Within DFT (r2SCAN), krieselite (Al2GeO4F2) is found to have a unit cell volume of 364.7 Å³, a number of formula units Z of 4 and a volume per atom of 10.13 Å³.